LaZn5 (Cmmm); r²SCAN; field gradient Vzz (La): 5.18 ×10²¹ V/m²; field gradient's asymmetry (La): 0.47; quadrupole coupling size (La): 25.8 MHz; highest NQR line (La): 5.40 MHz
MgAl6SiAs8 (No. 113); r²SCAN; calculated band gap: 1.75 eV